Simulation summary

Within r2SCAN, Ag2UW2O10 (Pnma) is found to have a field gradient Vzz (U) of 76.4 ×10²¹ V/m², a field gradient's asymmetry (U) of 0.98, a field gradient Vzz (W) of -22.5 ×10²¹ V/m² and a field gradient's asymmetry (W) of 0.77. The oxygen self-interstitial in ringwoodite (dimagnesium silicate) was studied in HSE06 (remark: further charges may be stable), where its transition level above valence band (+1/0) equals 0.86 eV, its transition level below conduction band (+1/0) equals 6.13 eV, its transition level above valence band (0/-2) equals 4.72 eV and its transition level below conduction band (0/-2) equals 2.26 eV. Experimentally, In2Te3 (F-43m) has a cohesive energy of 2.72 eV per atom (heats of formation) and a formation enthalpy of -191.7 kJ/mol, or -0.3974 eV/atom. Experimentally, In2Te3 (β, F-43m) has a density of 5.73 g/cm³ (300 K). Within r²SCAN+rVV10, diindium tritelluride (In2Te3) (C2/m) is found to have an energy above hull of 49 meV/atom, a cohesive energy of 2.93 eV/atom, a density of 5.70 g/cm³ and a formation energy with spin-orbit coupling of -0.368 eV/atom. Within HSE06, on the structure from r²SCAN, of the electrons alone, at long wavelengths, CuTaMoO6 (P21) is found to have a refractive index in HSE06 of 2.572 and a birefringence in HSE06 of 0.397. CrAuCuO5 (I4/mmm) was studied in r²SCAN+U, where its net magnetic moment equals 0.0 μB/atom. InAsF6 (R-3) was studied in DD-RSH-CAM with spin-orbit coupling, where its theoretical band gap equals 6.4 eV. Zn2HgMg2Se5 (I-4m2) (at T = 300 K) was studied in r²SCAN+rVV10, where its lattice thermal conductivity equals 2.4 W/(m K), its isotopically pure lattice thermal conductivity equals 2.5 W/(m K), its lattice thermal conductivity in 100 nm grains equals 1.9 W/(m K), its lattice thermal diffusivity equals 1.5 mm²/s, its isochoric heat capacity equals 1.55 MJ/(m³ K) and its heat capacity weighted anharmonic linewidth percent of frequency equals 2.9. Within HSE06, phosphorus on the nitrogen site in zinc carbodiimide (ZnCN2) (I-42d) is found to have a transition level above valence band (+3/+2) of 0.16 eV, a transition level below conduction band (+3/+2) of 4.76 eV, a transition level above valence band (+2/0) of 0.84 eV and a transition level below conduction band (+2/0) of 4.08 eV. Within HSE06, C19H18ClNO (P-1) is found to have a theoretical least direct gap of 3.69 eV and a theoretical band gap with spin-orbit coupling of 3.69 eV. chromium(VI) oxide (CrO3) (Pmc21) was studied in r²SCAN+rVV10 shifted to the HSE06 gap, where its onset of direct absorption at 1 per μm equals 3.14 eV, its theoretical onset above band gap equals 0.18 eV, its onset of direct absorption at 10 per μm equals 3.71 eV, its direct absorption at 589 nm equals 0.00 per μm and its efficiency of an ideal solar cell 0.5 μm thick by direct absorption equals 2.9 %. Within r2SCAN, Au4Ag4Ge (I4/mmm) is found to have an electrons per atom (filled shells, Ge 4p) of 3.1 and a band centre from the Fermi level (filled shells, Ge 4p) of -3.64 eV. Within MACE-MPA-0 (machine-learned potential), Ta2AlScO8 (P2/m) is found to have a lowest optical phonon at the zone centre (negative if imaginary) of 58.64 cm⁻¹.